DFT results

According to SevenNet-l3i5 (machine-learned potential), MoPd7 in P-6m2 has a volume of the conventional unit cell (Z = 1) of 123.0 Å³.
According to r2SCAN, YScRuAg in P4mm has a conventional cell volume (4 atoms) of 79.64 Å³.
According to PBEsol, Ta2W2Mo in Cm has a volume of the unit cell (10 atoms) of 162.7 Å³ and a volume per atom of 16.27 Å³.
According to r2SCAN, Hf2PdAu3 in P4mm has a cell volume (Z = 1) of 107.5 Å³.
According to r2SCAN, Ba3W2O9 in R-3m has a volume of the unit cell (hexagonal axes, Z = 3) of 598.4 Å³ and a volume per atom of 14.25 Å³.
At the PET-OMat-S (machine-learned potential) level, AgNi2Sn4 in R-3m shows a unit-cell volume (hexagonal axes) of 430.8 Å³ and a number of formula units Z of 3.
According to r²SCAN+rVV10, Ti4Te5 in P63/mmc has a cell volume V (18 atoms) of 424.1 Å³.
According to PET-OMat-S (machine-learned potential), merenskyite (PdTe2) has a volume of the unit cell of 76.11 Å³ and a number of formula units Z of 1.